Compound & Symmetry & Case & Method & Remark & CBM depth below vacuum [eV] \\
\hline
(10-10) C40 CrSi₂ surface & - & terminated by half a plane of Si over Cr, from the bulk band edges & HSE06 hybrid DFT & - & 3.25 \\
(1 0 0) CsNa₂CuS₂ surface & I4/mmm & 7.4 Å thick film & HSE12 & doubtful: the cells may differ in a second way, such as a distortion that only some of them made, so their differences needn't come from the stated change & 1.87 \\